Task: estimate the r²SCAN result for MgPtSn2 (space group Cmcm).
Answer: unscreened plasma energy of the conduction electrons 4.63 eV, lowest of the three principal unscreened plasma energies 4.38 eV, lowest plasmon frequency 14.52 eV, −Re(ε)/Im(ε) at a wavelength of 633 nm 0.15, solar energy absorption of an opaque layer 37 % and T_vis of a 10 nm film 18 %

Task: estimate the PBEsol result for In5Ga3Te8 (space group Pm) (ε_biax = +0.5% in the (001) plane) (remark: doubtful).
Answer: energy difference ΔE with respect to the unstrained lattice 0.371 meV/atom

Q: What does r²SCAN give for Y3Cu4Si4 (space group Immm)?
A: The electrical resistivity along the a axis at 300 K is 13 uOhm cm, the resistivity ρb at T = 300 K is 22 uOhm cm and the c-axis resistivity at 300 K is 34 uOhm cm.

Task: estimate the r²SCAN result for Y2PdZn (space group P4/mmm).
Answer: main component Vzz of the EFG tensor at Zn -1.44 ×10²¹ V/m², asymmetry parameter of the electric field gradient at Zn 0.00, abs(CQ) for Zn 4.25 MHz and maximum zinc nuclear quadrupole resonance (NQR) frequency 1.28 MHz

Q: What does derived from r2SCAN and from the RPA on the volume (on r2SCAN's orbitals) give for RbAg3Te2 (space group C2/m)?
A: The RPA-induced shrinkage is 3.4 %.

Task: estimate the PBEsol result for TiHfN2 (space group R-3m).
Answer: atomic volume 10 Å³ per atom

Task: estimate the r2SCAN+U result for K2Mn3V2O8(CO3) (space group P6_3/m).
Answer: mh (∥ ab) 3.2 m_e

Q: What does r²SCAN give for Nd2Ni2In (space group P4/mbm)?
A: The real part of the dielectric constant at a wavelength of 633 nm is -2.7 and the absorptive part ε2 of the complex permittivity for 633 nm light is 19.